r2SCAN run on As2 O7 Sr2 (space group No. 12) finished: splitting of the top two valence bands = 0.07 eV
HSE12s run on CaRhAl4Si2 (space group P4/mmm) finished: average volume per atom = 18 Å^3/atom
r2SCAN run on As1 Mg1 Rh1 (space group No. 189) finished: C11 = 226 GPa, C12 = 94.7 GPa, C13 = 85.2 GPa, C33 = 209 GPa, C44 = 21.0 GPa
r2SCAN run on Ca1 Sn5 (space group No. 191) finished: interband imaginary permittivity ε″ at 0.5 eV = 106, interband imaginary permittivity ε″ at 0.75 eV = 72, interband imaginary permittivity ε″ at 1 eV = 62, interband imaginary permittivity ε″ at 1.25 eV = 64, interband imaginary permittivity ε″ at 1.5 eV = 50, interband imaginary permittivity ε″ at 2 eV = 24
PET-OMAD-S+D3(BJ) (machine-learned potential) run on N (space group No. 20), under 1.5 GPa finished: average volume per atom = 17 Å^3/atom
r2SCAN run on Al1 Au2 O2 (space group No. 166) finished: average volume per atom = 13 Å^3/atom
r2SCAN run on Bi2 Cl1 Nd1 O4 (space group No. 123) finished: maximum directional lattice thermal conductivity at 300 K from the Boltzmann transport equation with r2SCAN = 8.00 W/(m·K)
PET-OMat-S (machine-learned potential) run on VNi5 (space group C2/m), +1% uniaxial strain along [001] finished: lowest zone-center optical phonon frequency (negative if imaginary) = 172.6 cm⁻¹
r²SCAN+U run on Cs4 F12 Mn2 Pd1 (space group No. 141) finished: principal EFG component Vzz at the Cs site = -1.26 ×10²¹ V/m², Cs quadrupolar asymmetry parameter ηQ = 0.40, Cs NQCC (absolute value) = 0.105 MHz, highest Cs NQR frequency = 0.022 MHz, principal EFG component Vzz at the Mn site = 2.31 ×10²¹ V/m², Mn quadrupolar asymmetry parameter ηQ = 0.52
HSE06 run on neighborite (NaMgF₃), (010) surface, F termination above Mg, from the bulk band edges finished: surface ionization potential = 9.7 eV
r²SCAN+rVV10 run on C₁₂H₁₄CdI₂N₂ (space group No. 15) finished: heat of formation = -0.1 eV atom⁻¹
r²SCAN+rVV10 with HSE06 band edges run on monolayer SnSe on Mo(110) (remark: the sheet didn't stay whole; this method failed a lab check: a barrier's change between two contacts, against spectra) finished: electron Schottky barrier = 0.498 eV, hole Schottky barrier = 1.047 eV
HSE06 run on alpha-Al₂O₃ (space group No. 167), C-for-Al substitution paired with an Y-for-Al substitution (C_Al–Y_Al) (remark: C_Al–Y_Al(-4) has rearranged away from the named sites; the host may rearrange around C_Al–Y_Al(-4); the host may rearrange around C_Al(-3)) finished: binding energy Eb for (C_Al-Y_Al)⁴⁻ formed from C_Al³⁻ + Y_Al⁰ + e⁻ (positive means attraction) = 2.58 eV
r2SCAN run on K8 Na3 Tl13 (space group No. 166) finished: N(EF) = 0.20 per eV per atom
r2SCAN run on Ag2 In9 La3 (space group No. 71) finished: unscreened Drude ħω_p = 3.47 eV, minimum Drude plasma frequency over polarization directions = 2.78 eV, lowest plasmon energy = 11.46 eV, plasmonic quality factor −ε1/ε2 at 633 nm = 0.14, solar absorptance of an opaque sample = 38 %, T_lum (film thickness 10 nm) = 19 %
r2SCAN run on Mn3 Ta1 (space group No. 225) finished: B0 = 105 GPa
r2SCAN run on Al1 Cu1 Mg2 (space group No. 99) finished: average volume per atom = 17 Å^3/atom
r²SCAN+rVV10 run on cubic Laves phase YRh₂ (110)/monoclinic ZrSe₃ (001) interface finished: closest atomic contact across the interface = 2.54 Å, interface dipole Δ = -0.80 eV
r2SCAN run on Ga1 N2 P1 V4 (space group No. 187) finished: logarithmic derivative of the magnetic moment with respect to volume = 10.2, bulk modulus of elasticity = 182 GPa
r2SCAN run on Co2Si-type Ni₂Ge, at 600 kelvin (remark: metallic, and in good metals electrons carry most of the heat; by r2SCAN, their part is 33 W/(m K) at 300 K; the lattice part leaves out scattering by electrons, so may be too high) finished: single-grain lattice thermal conductivity κl (a axis, 100 nm grain) = 1.1 W/(m·K), b-axis lattice thermal conductivity of a single 100 nm grain = 1.5 W/(m·K), intragranular κ_lat along the c axis (grain size 100 nm) = 1.4 W/(m·K)
r2SCAN run on perovskite CaMoO₃ finished: maximum hopping amplitude t_max of the frontier d bands = 0.412 eV, energy spread of the frontier d-orbital levels = 0.18 eV, W (frontier d-orbital bandwidth) = 3.19 eV, dimensionality of the strong-hopping network = 3
r2SCAN run on B1 C1 Ru2 Y1 (space group No. 63) finished: principal EFG component Vzz at the Y site = 2.15 ×10²¹ V/m², Y quadrupolar asymmetry parameter ηQ = 0.04, principal EFG component Vzz at the Ru site = -3.60 ×10²¹ V/m², Ru quadrupolar asymmetry parameter ηQ = 0.31, Ru NQCC (absolute value) = 40.0 MHz, highest Ru NQR frequency = 11.8 MHz
r2SCAN run on Fe3 Ta4 (space group No. 191) finished: interband imaginary permittivity ε″ at 0.5 eV = 69, interband imaginary permittivity ε″ at 0.75 eV = 66, interband imaginary permittivity ε″ at 1 eV = 51, interband imaginary permittivity ε″ at 1.25 eV = 39, interband imaginary permittivity ε″ at 1.5 eV = 33, interband imaginary permittivity ε″ at 2 eV = 29
r²SCAN+rVV10 run on C₂H₇GdO₈S (space group No. 2) finished: in-plane mh* = 21 m_0, hole DOS mass mdh = 15 m_0, hole effective density of states (Nv) at 300 K = 1.4e+21 cm⁻³, separation of the two highest valence bands in the VBM spin channel = 0.00 eV, energy spacing ΔE between the α- and β-spin valence-band tops = 0.03 eV